First-principles data

r2SCAN+U+rVV10 gives cesium calcium manganese iodide (Cs2CaMnI6) (No. 164) a largest spin moment within a sphere of 4.63 μB.
DFT (r2SCAN) predicts that zinc manganese gallium sulfide (ZnMnGa4S8) (No. 5) has a largest spin moment within a sphere of 4.18 μB.
r2SCAN+U gives thallium barium plutonium oxide (TlBa2PuO6) (No. 12) a largest spin moment within a sphere of 1.32 μB.
DFT (r2SCAN) predicts that the Nb-Mn-Rh compound Nb2MnRh5 (No. 55) has a largest spin moment within a sphere of 3.79 μB and a best other order less best altermagnet of -19 meV per magnetic atom.
DFT (r2SCAN) gives yttrium oxide (Y6O) (No. 62) a largest spin moment within a sphere of 0.16 μB.
DFT (r2SCAN) predicts that the Cr-Pd-Cu compound Cr2Pd9Cu (No. 123) has a largest spin moment within a sphere of 3.38 μB.
DFT (r2SCAN) predicts that magnesium cobalt germanide (Mg2Co3Ge) (No. 194) has a largest spin moment within a sphere of 1.72 μB and a best other order less best altermagnet of -189 meV per magnetic atom.
DFT (r2SCAN) gives As2Ca2Co2N (No. 12) a largest spin moment within a sphere of 1.37 μB.